crystal & space group & case & theory & result \\
\hline
MoCo$_2$ & #63 & at 20 GPa & PBEsol+DMFT & Sommerfeld parameter γ 9.168 mJ/(mol K²) \\
TaNbMoRh & P4mm & - & r2SCAN & E$_{hull}$ 33 meV atom⁻¹; cohesive energy (E$_{coh}$) 6.69 eV atom⁻¹; density of states at the Fermi level 0.74 per eV per atom; Sommerfeld parameter γ from the bare DOS at E$_F$ 6.96 mJ/(mol K²); volumetric mass density 12.04 g/cc; ΔE$_f$ with SOC -0.325 eV atom⁻¹ \\
BaVCoP$_2$ & #119 & at 6 GPa & PBEsol+DMFT & Sommerfeld parameter γ 20.630 mJ/(mol K²) \\
MgY$_3$Ir$_2$RhZn$_2$(010) surface & #38 & 6.2 Å slab & PBEsol+DMFT & Sommerfeld parameter γ 11.772 mJ/(mol K²) \\